Calculated properties

r²SCAN+SOC run on RuTlOCl4, neutral Tl vacancy in a sheet, 28-atom cell, from the pure elements finished: formation energy = 2.20 eV
r²SCAN+rVV10 run on Sn₀.₂₅₉Hf₀.₇₄₁Se₂ in P3̄m1, trigonal, statistically disordered mixed crystal finished: mixing energy = 32.8 meV/atom, interaction parameter = 0.513 eV per shared site, density = 6.90 g/cm³, volume above Vegard's law = 1.0 %
r²SCAN+rVV10 run on Hg2NpO4 in P-1 finished: mean Bader basin volume (Hg) = 22.3 Å³, mean Bader basin volume (Np) = 14.8 Å³, mean Bader basin volume (O) = 14.0 Å³
r²SCAN run on PrZnGa in P6₃/mmc, hexagonal finished: bulk modulus = 71 GPa